Cr2CsO6Os (space group P63/mcm, hexagonal); r2SCAN+U; volume of the unit cell: 333.6 Å³; number of atoms in the cell: 20
AgCu5Ni2 (space group C2/m, monoclinic); r²SCAN; unit cell volume (Z = 2): 190.8 Å³
hcp erbium; r2SCAN0; unit cell volume: 63.48 Å³; number of atoms in the cell: 2; volume per atom: 31.74 Å³
MgSSe4Zn4 (space group I-4m2, tetragonal); vdW-DF3-opt2; volume of the unit cell (20 atoms): 455.9 Å³; volume per atom: 22.79 Å³
Cu3Ge2Mn3 (space group P-6m2, hexagonal); r²SCAN; volume of the conventional unit cell (8 atoms): 105.0 Å³
tribarium silicate (Ba3SiO5) (space group P-43m, cubic); MACE-MPA-0+D3(BJ) (machine-learned potential); unit cell volume (9 atoms): 168.2 Å³
β-YF3-type lutetium fluoride; r2SCAN+D4; unit cell volume (16 atoms): 191.7 Å³
Ag2SO3 (space group P21/c); r²SCAN; cell volume (24 atoms): 351.6 Å³
Sr2YH7 (space group Imm2); r2SCAN+rVV10; conventional cell volume: 258.6 Å³; number of formula units Z: 2
ClCsF4Pb2 (space group P4mm, tetragonal); r2SCAN+rVV10; volume of the unit cell: 171.0 Å³; number of formula units Z: 1
GeSi8Sn3 (space group Cm, monoclinic); PET-OMAD-S (machine-learned potential); volume of the conventional unit cell: 561.9 Å³; number of atoms in the cell: 24
NaBiTi2O6 (space group P1); r²SCAN; unit cell volume: 242.0 Å³; number of formula units Z: 2
AlB4Mo (space group P6/mmm, hexagonal); HSE12s; cell volume V: 50.92 Å³; number of atoms in the cell: 6
Pb2ScSbO6 (space group R3); r2SCAN+rVV10; volume of the unit cell (hexagonal axes, 30 atoms): 398.1 Å³
AlGaNP (space group P3m1, trigonal); PET-OMAD-S (machine-learned potential); cell volume (Z = 2): 123.9 Å³
LiMnNiSi (space group P4/nmm, tetragonal); r²SCAN; unit cell volume: 97.12 Å³; number of formula units Z: 2
Gd3OSc (space group Pm-3m, cubic); AM05+U (remark: not the ground state); unit-cell volume: 115.3 Å³; number of formula units Z: 1; volume per atom: 23.06 Å³
t-lithium iron(III) oxide (space group Pna21, orthorhombic); HSE; unit cell volume (16 atoms): 176.6 Å³; volume per atom: 11.04 Å³
ordered AgCl0.8Br0.2 (space group C2/m, monoclinic); MACE-MPA-0 (machine-learned potential); unit cell volume: 456.7 Å³; number of atoms in the cell: 20
AsNaOSr2 (space group P4/mmm, tetragonal); rMS-RPBEl; unit-cell volume (Z = 1): 118.7 Å³; volume per atom: 23.74 Å³
AlGa3NSb3 (space group Pmm2, orthorhombic); HSE; unit cell volume: 183.8 Å³; number of formula units Z: 1; volume per atom: 22.98 Å³
AlGa4In3Se8 (space group P3m1, trigonal); PBE+D3(BJ); cell volume V: 419.1 Å³; number of formula units Z: 1; volume per atom: 26.19 Å³
hafnium nitride (HfN) (space group P-62m, hexagonal); PET-OMat-S (machine-learned potential); cell volume (6 atoms): 76.55 Å³
ErP3Zn3 (space group P63/mmc, hexagonal); r²SCAN; unit-cell volume: 267.1 Å³; number of formula units Z: 2; volume per atom: 19.08 Å³